First-principles data

* Li3TaO4(001)/SrF2(110) junction: r2SCAN+rVV10 work of separation 0.92 J m⁻², shortest nearest-neighbor distance across the interface 1.93 Å, interfacial dipole energy 1.67 eV
* P-421c Pd4Se(001) on Fm-3m NaI(100): r2SCAN+rVV10 (remark: this method failed a lab check: work of separation) work of separation 0.90 J m⁻²
* PbBrF(001)/AgInTe2(001) junction: r2SCAN+rVV10 work of separation 0.112 J m⁻², shortest nearest-neighbor distance across the interface 3.67 Å, interfacial dipole energy -0.0472 eV
* Ag(110)/BaSnO3(110) junction, fit 2: r2SCAN+rVV10 (remark: this method failed a lab check: work of separation) work of separation 1.21 J m⁻²
* LaYO3(100)/PbBi2S4(001) junction: r2SCAN+rVV10 work of separation 0.97 J m⁻², shortest nearest-neighbor distance across the interface 2.29 Å, interfacial dipole energy -1.30 eV
* P-6m2 WN(10-10) on P4/mmm Ba2Nb5O9(001): r2SCAN+rVV10 work of separation 2.46 J m⁻², shortest nearest-neighbor distance across the interface 2.16 Å, work function of the film minus that of the substrate 1.98 eV
* TiW(110) [bcc (110)]/CuBr(110) junction: r2SCAN+rVV10 (remark: this method failed a lab check: work of separation) work of separation 2.42 J m⁻²
* Ti2O(0001)/CaMg2As2(0001) junction: r2SCAN+rVV10 (remark: this method failed a lab check: work of separation) work of separation 1.69 J m⁻²
* Pd(001)/SrO-ended SrTiO3(001) (cubic perovskite type) stack: r2SCAN+rVV10 (remark: this method failed a lab check: a work of adhesion's change between two substrates) work of separation 1.15 J m⁻², Wad (capped at 2γ_metal) 1.15 J m⁻², Young–Dupré contact angle 117 deg
* P-62m Pd2Si(0001) on Fm-3m VH2(111): r2SCAN+rVV10 work of separation 2.18 J m⁻², shortest nearest-neighbor distance across the interface 1.82 Å, work function of the film minus that of the substrate 0.156 eV
* Pt(110)/CaTiO3(010) junction, fit 4: r2SCAN+rVV10 (remark: this method failed a lab check: work of separation) work of separation 1.70 J m⁻²
* SrMg2N2(0001)/Ba2Bi2O5(100) junction: r2SCAN+rVV10 work of separation 0.709 J m⁻², shortest nearest-neighbor distance across the interface 1.99 Å, interfacial dipole energy -0.0514 eV